Calculated properties

According to r2SCAN, Ba3P4Y2 (Pnnm) has a net moment of 0.00 μB/formula unit.

At the r2SCAN level, B3CN3 (R3m) shows a net moment per formula unit of 0.00 μB.

At the r2SCAN level, As2Ba3Cu2F2 (R-3m) shows a net magnetic moment of 0.00 μB per formula unit.

At the r2SCAN level, Hf2ZrSb (P42/mmc) shows a total spin moment of 0.00 μB per formula unit.

According to r2SCAN+rVV10, Bi3Br4EuO4 (P4mm) has a total magnetic moment per formula unit of 6.0 μB.

According to r2SCAN+rVV10, FeSiY (P4/nmm) has a total magnetic moment per formula unit of 2.98 μB.

According to r2SCAN, TiPt2Cd (Pmma) (remark: the magnetic order is undecided) has a magnetic moment of 0.00 μB/formula unit.

At the r2SCAN level, Al2C3N6 (Imm2) shows a total spin moment per formula unit of 0.00 μB.